Computed values

Task: estimate the r2SCAN, on the structure from r2SCANh result for ZnInGaTe4 [I-4, No. 82].
Answer: high-frequency dielectric constant calculated with r2SCAN 8.75